Q: What does DFT-r2SCAN give for Nb4V2C3P3 (No. 15)?
A: The ρλ along the worst axis is 17.5 ×10⁻¹⁶ Ω m².

Task: estimate the DFT-r2SCAN result for TiCoB (No. 62).
Answer: ρλ along the worst axis 17.6 ×10⁻¹⁶ Ω m²

Q: What does DFT-r2SCAN give for Y2AlSi (P21/m)?
A: The ρλ along the worst axis is 176 ×10⁻¹⁶ Ω m².

Q: What does DFT-r2SCAN give for Mg5CuIn4 (No. 123)?
A: The ρλ along the worst axis is 11.2 ×10⁻¹⁶ Ω m².

Task: estimate the DFT-r2SCAN result for YRu2GeSi (I4mm).
Answer: ρλ along the worst axis 17.6 ×10⁻¹⁶ Ω m²

Task: estimate the DFT-r2SCAN result for ScZr3 (No. 59).
Answer: ρλ along the worst axis 23.5 ×10⁻¹⁶ Ω m²

Task: estimate the DFT-r2SCAN result for SrNi4P2 (No. 65).
Answer: ρλ along the worst axis 18.2 ×10⁻¹⁶ Ω m²

Q: What does DFT-r2SCAN give for ordered SrIn1.5Ga2Al0.5 (No. 115)?
A: The ρλ along the worst axis is 87.7 ×10⁻¹⁶ Ω m².

Q: What does DFT-r2SCAN give for YCoRuGa2 (No. 119)?
A: The ρλ along the worst axis is 63.8 ×10⁻¹⁶ Ω m² and the current spin polarisation P is -4 %.

Task: estimate the r2SCAN+rVV10 result for Co2PdSe6 (No. 12).
Answer: ρλ along the worst axis 69.3 ×10⁻¹⁶ Ω m²

Q: What does DFT-r2SCAN give for Sr3Ir3Zn (Cmcm)?
A: The ρλ along the worst axis is 34.0 ×10⁻¹⁶ Ω m² and the current spin polarisation P is -14 %.

Task: estimate the DFT-r2SCAN result for CaAgAl4 (No. 63).
Answer: ρλ along the worst axis 34.5 ×10⁻¹⁶ Ω m²

Task: estimate the DFT-r2SCAN result for ErAl (No. 57).
Answer: ρλ along the worst axis 43.4 ×10⁻¹⁶ Ω m²

Q: What does DFT-r2SCAN give for Sr2Cu4Zn5 (No. 12)?
A: The ρλ along the worst axis is 23.6 ×10⁻¹⁶ Ω m².

Q: What does DFT-r2SCAN give for Zr3Cu4Si4 (Immm)?
A: The ρλ along the worst axis is 23.2 ×10⁻¹⁶ Ω m².

Q: What does DFT-r2SCAN give for Hf3Zr2TaN6 (No. 12)?
A: The ρλ along the worst axis is 10.1 ×10⁻¹⁶ Ω m².